Computed values

When NbI2Br2 (Immm) is calculated with HSE06+D3, the conventional cell volume (Z = 4) is 616.2 Å³.